Calculated properties

tetragonal Er1 Ir2 Si2 (I4/mmm), neutral vacant Er site, 25-atom host supercell by DFT (r2SCAN) (remark: doubtful) => DOS within ~0.4 eV of E_F 0.669 states/eV per atom
orthorhombic Au2 Bi1 Cu2 Sn1 (Cmcm) by DFT (PBEsol) => DOS within ~0.4 eV of E_F 0.344 states/eV per atom
rhombohedral Au1 Mg1 Y4 Zn2 (R3̄m) by DFT (PBEsol) => DOS within ~0.4 eV of E_F 0.835 states/eV per atom
tetragonal La2 Sb1 Te3 (P4/nmm) by DFT (PBEsol) (remark: doubtful) => DOS within ~0.4 eV of E_F 0.260 states/eV per atom
tetragonal Ge2 Nb1 Ni1 (P4/nmm), ISPIN = 1 by DFT (r2SCAN) (remark: doubtful: the average over energy may be far from the value at the Fermi level itself, and can even change the other way) => DOS within ~0.4 eV of E_F 0.592 states/eV per atom
hexagonal Ge3 V5 (P6₃/mcm), biaxial ε_∥ = +3%, (0001) plane by DFT (PBEsol) => DOS within ~0.4 eV of E_F 1.009 states/eV per atom, DOS spin polarization near E_F 3.64 %, maximum site-projected spin moment 0.425 μ_B, E_strain 31.22 meV atom⁻¹, half-trace of the in-plane stress tensor (compression negative) 11.27 GPa
orthorhombic As2 La1 P2 Sc3 (Cmmm), 1/1 superlattice by BEEF-vdW => DOS within ~0.4 eV of E_F 0.145 states/eV per atom
rhombohedral C4 Mo1 Nb1 Ti6 (R3m) by hybrid DFT (HSE06) => DOS within ~0.4 eV of E_F 0.484 states/eV per atom
tetragonal Cu8 Ir1 (I4/mmm) by vdW-DF2 => DOS within ~0.4 eV of E_F 0.482 states/eV per atom
tetragonal Al4 Co1 Rh2 (P4/mmm), Ir substituting for Rh (site 1 of 2), substitution level 1/8 by TASK => DOS within ~0.4 eV of E_F 0.396 states/eV per atom
tetragonal Pt2 Si2 Zr1 (P4/nmm), neutral Zr interstitial, 40-atom host supercell by DFT (LDA) => DOS within ~0.4 eV of E_F 0.451 states/eV per atom
monoclinic As4 Se1 Te3 Ti2 Zr2 (C2) by DFT (PBEsol) => DOS within ~0.4 eV of E_F 0.208 states/eV per atom, excess enthalpy over a mechanical mixture of Imm2 ZrTiAs₂Te₂ and Imm2 ZrTiAs₂Se₂ 15.38 meV atom⁻¹